Calculated properties

compound & symmetry & case & functional & remark & computed E$_{g}$ [eV] & lab value \\
\hline
KTl$_{2}$ScCl$_{6}$ & R$\bar{3}$ & - & HSE06 & - & 4.91 & - \\
NpSe$_{3}$ & P2$_{1}$/m & - & HSE06 & - & 0.97 & - \\
Sr3SiS4 & Pmmm & - & HSE06 & - & 1.73 & - \\
aluminum orthoborate & P6$_{3}$22 & - & HSE06 & - & 5.48 & - \\
CsSnAs & C2/m & - & HSE06 & - & 0.31 & - \\
YGe$_{3}$ & Cmcm & - & vdW-DF & - & 0.00 & - \\
CsInPu$_{2}$Cl$_{8}$ & P2/m & - & HSE06 & - & 3.41 & - \\
Mg$_{2}$Ge$_{3}$O$_{8}$ & Pmn2$_{1}$ & - & HSE06 & - & 5.12 & - \\
O1-nickel dioxide & P$\bar{3}$m1 & - & r2SCAN+U & - & 1.69 & - \\
CsCa$_{2}$InCl$_{6}$ & R3 & - & LDA & - & 3.58 & - \\
Sc6WO12 & R-3 & - & HSE06 & - & 4.79 & - \\
aluminium telluride & P3m1 & - & HSE06+D3(BJ) & - & 1.13 & Al2Te3 (phase not stated): band gap 2.4 eV \\
Be$_{4}$CdTe$_{5}$ & I$\bar{4}$m2 & uniaxially strained by +0.8% along [001] & HISS & doubtful: the k-points may have missed a band edge, or a crossing of bands & 2.77 & - \\
Sc2S3 & R-3c & - & HSE06 & - & 2.59 & Sc2S3 (Fddd): band gap 2.8 eV \\
MgWMoN4 & P2/m & - & HSE06 & - & 1.81 & - \\
ZrSe3 & Cmcm & at 1 GPa & r2SCAN & - & 0.42 & ZrSe3 (ZrSe3 type, P21/m) at ambient pressure: optical gap 1.2 eV (optical absorption) \\